DFT results

| Formula | Space group | System | Method | Result |
|---|---|---|---|---|
| Zr0.767Hf0.233N | #225 | random-alloy phase | DFT (r2SCAN) | average first-neighbour Hf–N interatomic distance 2.26 angstrom; average first-neighbour Zr–N interatomic distance 2.30 angstrom |
| Ru2Y(10-13) surface | #194 | - | r²SCAN+rVV10 | surface energy 2.3 J/m^2 |
| AlMoN2 | #156 | point defect C_N (next to 3 Al and 1 Mo), 25% C substitution | r²SCAN+SOC | average DOS within approximately ±0.4 eV of the Fermi level 0.420 states/eV per atom |
| Sc3ZrC2S2 | P3m1 | - | DFT (r2SCAN) | daylight transmission at 10 nm thickness 33 %; hyperbolic window width 0.29 eV; avg. Im ε_inter for λ from 800 to 2500 nm 2.6 |
| Pb2Cu3O2(NO3)2(SeO3)2 | Cmc21 | - | r²SCAN+U+rVV10 | magnetic moment 0.1 Bohr magnetons per atom |
| SnMgN2 | #122 | point defect Sn_N | r²SCAN with HSE06 band edges | trap level E_t − E_v (1+/0) 1.61 eV; trap depth E_c − E_t (1+/0) 0.57 eV |
| Fe2VSn | Fm-3m | - | DFT-PBEsol | spin moment at the Fe site 1.24 μB; spin moment at the V site 0.00 μB |
| CoTiSi | #189 | +1.2% strain applied along the [11-20] axis | DFT (r2SCAN) | lowest Γ-point phonon frequency excluding acoustic modes (imaginary reported as negative) 101.1 cm-1 |